Computed values

When rhombohedral Hf7Ba2O16 (R-3) is calculated with DFT-r2SCAN, the calculated density is 9.14 g/cm^3, the energy relative to competing phases is 46 meV/atom and the cohesive energy is 7.46 eV/atom.

We ran r²SCAN+rVV10 on monoclinic InAuMgSe2 (P2_1/m) and found that its calculated density is 7.15 g/cm^3, its energy relative to competing phases is 47 meV/atom, its cohesive energy is 3.55 eV/atom and its electronic density of states at the Fermi level N(E_F) is 0.09 per eV per atom.

We ran r²SCAN+rVV10 on amorphous Si69Al31 oxynitride with 65% N (remark: a learned potential made the glass) and found that its mass density (ρ) is 2.99 g/cm^3.

When monoclinic WSc2N4 (P2_1/c) is calculated with DFT-r2SCAN, the calculated density is 7.02 g/cm^3 and the cohesive energy is 6.39 eV/atom.

When trigonal AgNiB2F8 (P-3m1) is calculated with DFT-r2SCAN, the calculated density is 3.532 g/cm^3, the ⟨d_NN⟩ is 1.571 Å, the unit cell dimension a is 5.135 Å, the c is 7.002 Å and the mean bond length between the Ni site and its 6 nearest neighbours is 2.143 Å.

We ran r²SCAN+rVV10 on orthorhombic CeAsO4F (Pnma) and found that its calculated density is 4.86 g/cm^3, its energy relative to competing phases is -46 meV/atom and its cohesive energy is 5.43 eV/atom.

We ran DFT-r2SCAN on tetragonal AlMn2Ge2 (P4/mmm) and found that its calculated density is 6.07 g/cm^3, its energy relative to competing phases is 84 meV/atom, its cohesive energy is 3.67 eV/atom and its electronic density of states at the Fermi level N(E_F) is 0.38 per eV per atom.

As measured, Ba3GeO5 (tetragonal) has a density of 5.79 g/cm³. We ran DFT-r2SCAN on rhombohedral Ba3GeO5 (R3m) and found that its calculated density is 5.39 g/cm^3.

When orthorhombic AgPt2Ca2 (Immm) is calculated with DFT-r2SCAN, the calculated density is 8.90 g/cm^3, the energy relative to competing phases is -32 meV/atom, the cohesive energy is 4.50 eV/atom and the electronic density of states at the Fermi level N(E_F) is 0.31 per eV per atom.

We ran DFT-r2SCAN on cubic YbPo (Fm-3m) and found that its calculated density is 9.40 g/cm^3, its cohesive energy is 3.60 eV/atom and its electronic density of states at the Fermi level N(E_F) is 0.21 per eV per atom.

We ran r²SCAN+rVV10 on orthorhombic Ga2PbO4 (Ama2) and found that its calculated density is 6.55 g/cm^3, its energy relative to competing phases is 20 meV/atom and its cohesive energy is 4.81 eV/atom.

We ran DFT-r2SCAN on orthorhombic MnHgTeO6 (Pna2_1) and found that its calculated density is 7.71 g/cm^3, its energy relative to competing phases is 72 meV/atom and its cohesive energy is 3.74 eV/atom.

We ran r²SCAN+rVV10 on trigonal PdCs6H2 (P-3m1) and found that its calculated density is 2.54 g/cm^3, its energy relative to competing phases is 29 meV/atom, its cohesive energy is 1.68 eV/atom and its electronic density of states at the Fermi level N(E_F) is 0.62 per eV per atom.

We ran DFT-r2SCAN on orthorhombic Ta3N4 (Pnnm) and found that its calculated density is 12.37 g/cm^3, its energy relative to competing phases is 77 meV/atom, its cohesive energy is 7.38 eV/atom and its electronic density of states at the Fermi level N(E_F) is 0.41 per eV per atom.

When tetragonal CoRuLaSi2 (I-4m2) is calculated with DFT-r2SCAN, the calculated density is 6.945 g/cm^3, the ⟨d_NN⟩ is 2.510 Å, the unit cell dimension a is 4.084 Å, the c is 10.18 Å and the mean bond length between the Co site and its 4 nearest neighbours is 2.333 Å.

When cubic K3SbTe3 (P2_13) is calculated with DFT-r2SCAN, the calculated density is 3.61 g/cm^3, the energy relative to competing phases is -72 meV/atom and the cohesive energy is 2.65 eV/atom.

When rhombohedral PtTi3N (R-3c) is calculated with DFT-r2SCAN, the calculated density is 8.60 g/cm^3.

When monoclinic Ta2HfSc6C6N3 (C2/m) is calculated with DFT-r2SCAN, the calculated density is 7.23 g/cm^3, the energy relative to competing phases is 26 meV/atom, the cohesive energy is 7.16 eV/atom and the electronic density of states at the Fermi level N(E_F) is 0.14 per eV per atom.

When orthorhombic In3S4 (Cmmm) is calculated with DFT-r2SCAN, the calculated density is 4.93 g/cm^3, the energy relative to competing phases is 45 meV/atom, the cohesive energy is 3.41 eV/atom and the electronic density of states at the Fermi level N(E_F) is 0.13 per eV per atom.

Experiment gives ZnAg2SnS4 (pirquitasite, I-4) a density of 4.822 g/cm³ (calculated from X-ray cell, X-ray diffraction). When ZnAg2SnS4 (I222) is calculated with DFT-HSE06, the calculated density is 4.585 g/cm^3, the ⟨d_NN⟩ is 2.397 Å, the unit cell dimension a is 6.399 Å, the unit-cell parameter b is 6.731 Å, the c is 8.882 Å and the mean bond length between the Zn site and its 4 nearest neighbours is 2.390 Å.

We ran DFT-r2SCAN on rhombohedral Pr4N3 (R-3m) and found that its calculated density is 6.85 g/cm^3, its energy relative to competing phases is -3 meV/atom and its electronic density of states at the Fermi level N(E_F) is 0.30 per eV per atom.

We ran DFT-r2SCAN on rhombohedral AlTi2Ho (R-3m) and found that its calculated density is 5.82 g/cm^3, its energy relative to competing phases is 84 meV/atom and its electronic density of states at the Fermi level N(E_F) is 0.74 per eV per atom.

When UNi4Zn (F-43m) (+1.6% biaxial strain in the (001) plane) is calculated with DFT-r2SCAN, the calculated density is 11.26 g/cm^3, the ⟨d_NN⟩ is 2.508 Å, the distance from nickel to the closest atom in its first coordination shell is 2.371 Å, the longest Ni bond length in the first coordination shell is 2.461 Å and the lattice strain Δd/d_0 of the (001) planes is -1.814 %.

We ran DFT-PBEsol on orthorhombic Fe4ULiSb4 (Cmmm) and found that its calculated density is 8.406 g/cm^3, its ⟨d_NN⟩ is 2.660 Å, its unit cell dimension a is 5.018 Å, its unit-cell parameter b is 15.00 Å, its c is 5.014 Å and its mean bond length between the Sb site and its 5 nearest neighbours is 2.707 Å.

We ran DFT-r2SCAN on orthorhombic GeSn3O8 (Pmmm) and found that its calculated density is 6.747 g/cm^3, its ⟨d_NN⟩ is 1.989 Å, its unit cell dimension a is 3.126 Å, its unit-cell parameter b is 6.587 Å, its c is 6.654 Å and its mean bond length between the Ge site and its 6 nearest neighbours is 1.961 Å.

We ran DFT-r2SCAN on orthorhombic OsMgO4 (Cmmm) and found that its calculated density is 7.12 g/cm^3, its energy relative to competing phases is 5 meV/atom and its cohesive energy is 5.26 eV/atom.

We ran DFT-r2SCAN on cubic GaAuCuMn (F-43m) (remark: elastically unstable) and found that its calculated density is 10.8 g/cm^3.

We ran DFT-r2SCAN on tetragonal Ga2CuPtSr (P4/nmm) and found that its calculated density is 8.34 g/cm^3.

We ran DFT-r2SCAN on monoclinic CuHo5S4 (C2/m) and found that its calculated density is 8.04 g/cm^3, its energy relative to competing phases is 18 meV/atom and its electronic density of states at the Fermi level N(E_F) is 0.41 per eV per atom.

In the lab, ThGe (NaCl type, Fm-3m) shows a density of 9.17 g/cm³ (X-ray). We ran DFT-r2SCAN on orthorhombic ThGe (Cmcm) and found that its calculated density is 9.27 g/cm^3, its energy relative to competing phases is 76 meV/atom, its cohesive energy is 5.74 eV/atom and its electronic density of states at the Fermi level N(E_F) is 0.39 per eV per atom.

We ran DFT-r2SCAN on cubic Au4Cu22Pt (F-43m) and found that its calculated density is 11.57 g/cm^3, its energy relative to competing phases is 37 meV/atom, its cohesive energy is 3.91 eV/atom and its electronic density of states at the Fermi level N(E_F) is 0.33 per eV per atom.

We ran DFT-r2SCAN on trigonal Sn3In14Mg3Y4N24 (P3) and found that its calculated density is 6.20 g/cm^3, its energy relative to competing phases is 48 meV/atom and its cohesive energy is 4.21 eV/atom.